Calculated properties

tetragonal Co2TaB2 [I4/mmm, no. 139], -2.25% isotropic strain within the (110) plane
functional: PBEsol+DMFT
Sommerfeld parameter γ: 6.585 mJ/(mol K²)

tetragonal FeMnNbSc [P4_2/mmc, no. 131], +3% isotropic strain within the (001) plane
functional: PBEsol+DMFT
Sommerfeld parameter γ: 20.116 mJ/(mol K²)

tetragonal Sn4NbTa [I422, no. 97], +1.5% isotropic strain within the (110) plane
functional: PBEsol+DMFT
Sommerfeld parameter γ: 9.762 mJ/(mol K²)

HfZr2TiN2 [Amm2], (010) surface, 3.8 Å film
functional: PBEsol+DMFT
Sommerfeld parameter γ: 15.618 mJ/(mol K²)

orthorhombic Ru3Ag3Co2 [Amm2, no. 38]
functional: PBEsol+DMFT
Sommerfeld parameter γ: 40.552 mJ/(mol K²)

orthorhombic Ni2PdP(001) slab [Cmcm, no. 63], 9.7 Å thick layer
functional: PBEsol+DMFT
Sommerfeld parameter γ: 7.708 mJ/(mol K²)

MnFe3Si4 [R3], -0.8% biaxial strain in the (0001) plane
functional: PBEsol+DMFT
Sommerfeld parameter γ: 26.344 mJ/(mol K²)

NiCu2In [P4/mmm]
functional: PBEsol+DMFT
Sommerfeld parameter γ: 5.576 mJ/(mol K²)